CdAlSbTe [Pca2₁] by r2SCAN, harmonic, at constant volume => harmonic vibrational heat capacity at 298 K calculated with r2SCAN 94.4 J/(mol K)
CsGdCdSe₃ [Cmcm] by r2SCAN+rVV10 => CV at 50 K 75.0 J/(mol K), CV at 100 K 119.4 J/(mol K), CV at 200 K 140.4 J/(mol K), CV at 298 K 145.2 J/(mol K), CV at 600 K 148.8 J/(mol K), CV at 1000 K 149.4 J/(mol K)
Hf₂VPd₄As₄ [Pm] by DFT (r2SCAN) => energy above hull (E_hull) 37 meV atom⁻¹, cohesion energy 4.83 eV per atom, DOS at the Fermi level 0.28 per eV per atom, γ_bare 7.3 mJ/(mol K²), ρ 9.87 g/cc, ΔEf with SOC -0.711 eV per atom
CoRh2Ir [I-4m2] by PBEsol+DMFT => electronic heat capacity coefficient 24.544 mJ/(mol K²)
TaFeB [P-62m] by DFT (r2SCAN) => V(300 K) 11.06 Å³ per atom, ρ(300 K) 12.39 g/cc, static bulk modulus 264 GPa, incompressibility at 0 K 258 GPa, incompressibility at 300 K 255 GPa, heat capacity Cp at 300 K 61.5 J/(mol K)
CrW₃C₂N₂ [P3m1] by PBEsol+DMFT => electronic heat capacity coefficient 7.192 mJ/(mol K²)
ZrCl₄ [P2/c] by r2SCAN+rVV10 => vibrational entropy S_vib at T = 50 K 28.5 J/(mol K), vibrational entropy S_vib at T = 100 K 71.0 J/(mol K), vibrational entropy S_vib at T = 200 K 135.0 J/(mol K), vibrational entropy S_vib at T = 298 K 179.5 J/(mol K), vibrational entropy S_vib at T = 600 K 262.5 J/(mol K), vibrational entropy S_vib at T = 1000 K 325.5 J/(mol K) [observed: standard entropy = 181.4 J/(mol K) (monoclinic, 298 K)]
YPtAs [P6₃/mmc] by DFT (r2SCAN) => vibrational entropy S_vib at T = 50 K 17.7 J/(mol K), vibrational entropy S_vib at T = 100 K 48.3 J/(mol K), vibrational entropy S_vib at T = 200 K 91.8 J/(mol K), vibrational entropy S_vib at T = 298 K 120.0 J/(mol K), vibrational entropy S_vib at T = 600 K 171.3 J/(mol K), vibrational entropy S_vib at T = 1000 K 209.1 J/(mol K)
amorphous Fe75B15W10 by DFT (r2SCAN) (remark: a learned potential made the glass) => S_vib(300 K) 3.25 k_B per atom, zero-point energy per atom 44.2 meV atom⁻¹
Sc₂Fe₂Ge₂C [C2/m] by DFT (r2SCAN) => energy above hull (E_hull) 0.0 meV atom⁻¹, cohesion energy 5.21 eV per atom, DOS at the Fermi level 0.35 per eV per atom, γ_bare 5.81 mJ/(mol K²), ρ 5.77 g/cc
ScZr₆Zn [Amm2] by DFT (r2SCAN) => energy above hull (E_hull) 121 meV atom⁻¹, cohesion energy 4.94 eV per atom, DOS at the Fermi level 1.28 per eV per atom, γ_bare 24.08 mJ/(mol K²), ρ 6.11 g/cc
TaCo₂Al [P4/mmm] by DFT-PBEsol => softest optical mode frequency at q = 0 (negative if unstable) 144.2 cm^-1, directionally averaged linear coefficient of thermal expansion (CTE) at 300 K 8.893 10⁻⁶/K, Grüneisen parameter at 300 K 1.887, constant-pressure heat capacity (Cp) at 300 K 93.60 J/(mol K), S(298.15 K) 112.88 J/(mol K)
LiEr₃Hg₂ [Cmmm] by DFT (r2SCAN) (remark: 4f levels left out) => energy above hull (E_hull) 53 meV atom⁻¹, DOS at the Fermi level 0.93 per eV per atom, γ_bare 13.14 mJ/(mol K²), ρ 10.37 g/cc, ΔEf with SOC -0.419 eV per atom
V₁₂Pt₃Al [Pmmm] by DFT (r2SCAN) => energy above hull (E_hull) 22 meV atom⁻¹, cohesion energy 5.23 eV per atom, DOS at the Fermi level 0.96 per eV per atom, γ_bare 36.0 mJ/(mol K²), ρ 9.30 g/cc, ΔEf with SOC -0.444 eV per atom
Ni₂In₂SnSb [P-4m2], on the lattice of Au2In2SnSb by PBEsol+DMFT => electronic heat capacity coefficient 10.524 mJ/(mol K²)
Sc2Zn16Ge [R3m] by DFT (r2SCAN) => energy above hull (E_hull) 27 meV atom⁻¹, cohesion energy 2.05 eV per atom, DOS at the Fermi level 0.27 per eV per atom, γ_bare 12.0 mJ/(mol K²), ρ 6.98 g/cc